Calculated properties

Crystal  Symmetry  Functional  Imaginary part of the interband dielectric function at 0.5 eV  Imaginary part of the interband dielectric function at 0.75 eV  Imaginary part of the interband dielectric function at 1 eV  Imaginary part of the interband dielectric function at 1.25 eV  Imaginary part of the interband dielectric function at 1.5 eV  Imaginary part of the interband dielectric function at 2 eV
Hf2WPd  P4/mmm  DFT (r2SCAN)  55  46  31  26  20  21